DFT results

Calculations on Ca2CuSi [P2_1/m] with r2SCAN meta-GGA yield a volume of 24.2 Å³ per atom.

Calculations on Cd2SeTe [P-4m2] with PET-MAD-S 1.6+D3(BJ) (machine-learned potential) yield a bulk modulus of 44 GPa.

With r2SCAN meta-GGA, we obtain for the Ti 2p XPS peak of antiperovskite Ti3InN (reference: titanium, in space group 194) a binding energy from the Fermi level of 453.90 eV, a binding energy shift of 0.10 eV, an initial state part of the shift of 0.21 eV and a screening part of the shift of -0.10 eV.

Calculations on Sr3MoO6 [C2/m] with r²SCAN shifted to the HSE06 gap yield a refractive index at 589 nm (along b) of 2.14, a refractive index at 589 nm (at 25° from c) of 2.15 and a refractive index at 589 nm (at 58° from a) of 2.19.

With HSE06 hybrid DFT, we obtain for Sr7Pb3N2 [Cmmm] a free path beyond which half of the heat is carried at 300 K by the Boltzmann equation in HSE06 of 7.8 nm and a share of the heat-carrying phonons' scattering that is by four-phonon collisions at 300 K by the Boltzmann equation in HSE06 of 9.8 %.

With DFT (PBEsol), we obtain for Ba2Se3 [I4_1md] a volume of 30.6 Å³ per atom.

With r2SCAN meta-GGA, we obtain for Ni3RuSi2 [Pmc2_1] a states at the Fermi level of 0.35 per eV per atom.

With r2SCAN meta-GGA, we obtain for BaSbO3 [C2/m] a hole mass (along c) of 0.52 m_e, a hole mass (along b) of 0.53 m_e and a hole mass (normal to the bc plane) of 1.3 m_e.

With r²SCAN with HSE06 band edges, we obtain for Ge on Zn's site in Zn2GeSiN4 [I-4] (site 2a at 0 0 0, in equilibrium with the phases into which the crystal would decompose) a formation energy with Fermi level in mid gap of 1.12 eV.

With r²SCAN with HSE06's shift, we obtain for a-Ge23Sb23Te54 (remark: a learned potential made the glass) a refractive index at 1550 nm of 5.025.

With HSE06 + spin-orbit coupling, we obtain for p-type transport in CdZn2S3 [Cc] a highest power factor over relaxation time (300 K) of 16 ×10¹⁰ W/(m K² s), a highest power factor over relaxation time (600 K) of 45 ×10¹⁰ W/(m K² s) and a highest power factor over relaxation time (900 K) of 72 ×10¹⁰ W/(m K² s).

Calculations on Mg3WN4 [Pmn21] with Boltzmann equation in r²SCAN yield a share of the lattice thermal conductivity that is tunnelling between modes at 300 K by the Boltzmann equation in r2SCAN of 0.63 %, a ratio of the best direction's lattice thermal conductivity to the worst's at 300 K by the Boltzmann equation in r2SCAN of 1.32, a lattice thermal conductivity in its worst direction at 300 K by the Boltzmann equation in r2SCAN of 31.69 W/(m K), a mean width of the phonons, as a share of their frequency, at 300 K by the Boltzmann equation in r2SCAN of 0.66 %, a mean lattice thermal conductivity at 300 K by the Boltzmann equation in r2SCAN of 37.41 W/(m K) and a mean lattice thermal conductivity in r2SCAN at 300 K in grains of 20 nm of 7.05 W/(m K).